First-principles data

formula & space group & method & result \\
\hline
tetragonal VTaO$_4$ & I4$_1$md & r2SCAN meta-GGA & unit cell volume (Z = 4) 266.1 Å³; volume per atom 11.09 Å³ \\
trigonal In$_3$BN$_3$P & P3m1 & HSE06 hybrid DFT & unit cell volume (8 atoms) 117.4 Å³ \\
tetragonal HfZrNb$_2$Ga$_2$ & P4/mmm & PET-MAD-S 1.6 (machine-learned potential) & unit cell volume 226.2 Å³; number of formula units Z 2; volume per atom 18.85 Å³ \\
Co4GeP & P-6m2 & SevenNet-0 (machine-learned potential) & unit cell volume (6 atoms) 66.41 Å³ \\
rock-salt LaS & - & GGA-PBEsol & unit cell volume 195.9 Å³; number of atoms in the cell 8; volume per atom 24.49 Å³ \\
tetragonal Ta$_4$Ti$_5$ & I4/mmm & GGA-PBEsol & unit cell volume 306.1 Å³; number of formula units Z 2 \\
rhombohedral CoAgSn$_6$ & R$\bar{3}$ & SevenNet-0 (machine-learned potential) & unit cell volume (hexagonal axes) 601.2 Å³; number of atoms in the cell 24 \\
LaInSe2 & R-3m & r2SCAN meta-GGA & unit cell volume (hexagonal axes) 383.3 Å³; number of atoms in the cell 12 \\
rhombohedral AuAlBr$_4$ & R$\bar{3}$m & DFT-LDA & unit cell volume (hexagonal axes, Z = 3) 426.4 Å³ \\
trigonal WTaS$_3$Se & P3m1 & DFT-LDA & unit cell volume (6 atoms) 110.1 Å³; volume per atom 18.34 Å³ \\
In2AsSb & P3m1 & PET-MAD-S 1.6 (machine-learned potential) & unit cell volume 126.3 Å³; number of formula units Z 1 \\
monoclinic ScHf$_6$N & C2/c & r2SCAN meta-GGA & unit cell volume (32 atoms) 644.5 Å³ \\
rhombohedral Ga$_2$Sb$_2$S & R$\bar{3}$m & rev-vdW-DF2 & unit cell volume (hexagonal axes, Z = 3) 460.4 Å³ \\
monoclinic ZnSnSe$_2$ & Pm & SevenNet-l3i5 (machine-learned potential) & unit cell volume (4 atoms) 110.7 Å³ \\
tetragonal CuGa$_5$Se$_8$ & P$\bar{4}$2m & PET-MAD-S 1.6 (machine-learned potential) & unit cell volume (14 atoms) 336.0 Å³; volume per atom 24.00 Å³ \\
alpha-NF$_3$ & - & r2SCAN+rVV10 & unit cell volume (Z = 4) 207.0 Å³ \\